Formula; Space group; Functional; Reflectance (450 nm) [%]; Reflectance (550 nm) [%]; Reflectance (633 nm) [%]; Reflectance (650 nm) [%]
HfVMn₄; #160; r2SCAN meta-GGA; 55; 57; 57; 57
V₂AlSb₃; #115; r2SCAN meta-GGA; 51; 51; 52; 52
AgZn₄Al; #15; r2SCAN meta-GGA; 79; 75; 73; 73
MnCo3; Immm; r2SCAN meta-GGA; 55; 58; 55; 55
Ti₅Mn₄Au; #123; r2SCAN meta-GGA; 50; 53; 52; 51
La₃MgPt; #12; r2SCAN meta-GGA; 56; 61; 66; 66
MnZn₂Ga; #123; r2SCAN meta-GGA; 47; 56; 60; 60
Nb6Ni16Si7; Fm-3m; r2SCAN meta-GGA; 55; 56; 58; 59